Calculated properties

[r2SCAN+SOC] Ga2Al3P5 (I-4m2): unit-cell volume = 408.8 Å³, number of formula units Z = 2
[DFT-HSE06] Nb8Ni3Pt (C2/m): unit cell volume = 375.3 Å³, number of atoms in the cell = 24, volume per atom = 15.64 Å³
[DFT-r2SCAN] In2C (I4/mmm): unit cell volume (24 atoms) = 555.8 Å³
[DFT-HSE06] BeZnCd4Te6 (Cm): cell volume V = 759.7 Å³, number of formula units Z = 2, volume per atom = 31.65 Å³
[DFT-r2SCAN] trigonal Cu₂C (P3̄m1, No. 164): conventional cell volume (78 atoms) = 742.6 Å³
[MACE-MPA-0 (machine-learned potential)] tetragonal PdIrSc₂ (P4/mmm, No. 123): cell volume = 69.81 Å³, number of formula units Z = 1
[DFT-PBEsol] monoclinic Pb₂Sn₂Zn₂Ba₃ (Cm, No. 8): unit cell volume (18 atoms) = 583.4 Å³, volume per atom = 32.41 Å³
[DFT-PBEsol] trigonal Sn₄CuAuPd₂ (P3̄1m, No. 162): unit cell volume = 480.2 Å³, number of formula units Z = 3, volume per atom = 20.01 Å³
[DFT-PBEsol] rhombohedral Mo₂Zr₃N₅ (R3̄m, No. 166): cell volume (hexagonal axes) = 329.1 Å³, number of formula units Z = 3
[PET-OMAD-S (machine-learned potential)] orthorhombic AlIn₂P₃ (Imm2, No. 44): unit-cell volume (Z = 2) = 283.1 Å³
[r2SCAN+U] monoclinic ThScMnO₅ (Pc, No. 7): cell volume (80 atoms) = 984.8 Å³, volume per atom = 12.31 Å³
[DFT-PBEsol] tetragonal Ga₃AgP₂Se₂ (P4̄m2, No. 115): conventional cell volume = 177.0 Å³, number of atoms in the cell = 8
[TM] cubic GaIrHfMg (F4̄3m, No. 216): cell volume (Z = 4) = 255.1 Å³, volume per atom = 15.94 Å³
[DFT-r2SCAN] rhombohedral Ti₃W (R3̄m, No. 166): conventional cell volume (hexagonal axes) = 197.2 Å³, number of formula units Z = 3
[r2SCAN+D4] hexagonal Nb₂Zr (P6₃/mmc, No. 194): conventional cell volume = 239.4 Å³, number of atoms in the cell = 12
[DFT-PBEsol] tetragonal MnIr (P4/mmm, No. 123): volume of the conventional unit cell = 25.33 Å³, number of atoms in the cell = 2, volume per atom = 12.67 Å³
[rVV10] rhombohedral TcNa₂I₆ (R3̄, No. 148): unit-cell volume (hexagonal axes, 27 atoms) = 930.4 Å³, volume per atom = 34.46 Å³
[DFT-r2SCAN] trigonal BiBaSbO₆ (P312, No. 149): unit cell volume = 150.0 Å³, number of atoms in the cell = 9
[DFT-r2SCAN] FeCuSb (P4/nmm): unit cell volume = 95.70 Å³, number of formula units Z = 2, volume per atom = 15.95 Å³
[DFT-PBEsol] IrPtNiAl3 (P4mm): unit-cell volume (Z = 1) = 78.90 Å³
[PET-OMAD-S (machine-learned potential)] rhombohedral WMo₃Se₁₂ (R3̄, No. 148): volume of the conventional unit cell (hexagonal axes) = 1027 Å³, number of formula units Z = 3
[r2SCAN+rVV10] triclinic SrSe₁₁O₂₃ (P1, No. 1): unit-cell volume = 512.4 Å³, number of formula units Z = 1
[PET-OMat-S (machine-learned potential)] zinc blende MgTe: volume of the unit cell = 276.3 Å³, number of formula units Z = 4
[DFT-r2SCAN] monoclinic CoSe₅ (P2/m, No. 10): unit cell volume = 126.8 Å³, number of formula units Z = 1
[PET-MAD-S 1.6+D3(BJ) (machine-learned potential)] trigonal AlGaPSb (P3m1, No. 156): cell volume = 96.50 Å³, number of formula units Z = 1
[DFT-r2SCAN] GaAl2B2P5 (R3m): cell volume (hexagonal axes, Z = 3) = 506.2 Å³
[r2SCAN+SOC] HgTl2PbCl4 (C2/m): volume of the conventional unit cell (Z = 2) = 492.1 Å³
[DFT-r2SCAN] hexagonal Sn₂In₃NiY₃ (P6̄2m, No. 189): cell volume V = 214.5 Å³, number of formula units Z = 1
[M06-SX] cubic PtNiTa₆ (Pm3̄, No. 200): volume of the unit cell (Z = 1) = 134.7 Å³, volume per atom = 16.84 Å³
[MACE-MPA-0 (machine-learned potential)] Li7Au2 (P-31m): volume of the conventional unit cell = 155.0 Å³, number of formula units Z = 1
[DFT-HSE06] tetragonal Zn₃BeSe₄ (I4̄2m, No. 121): unit cell volume = 342.6 Å³, number of formula units Z = 2
[r2SCAN+U] CoGeTeO6 (Cm): cell volume = 1502 Å³, number of atoms in the cell = 144, volume per atom = 10.43 Å³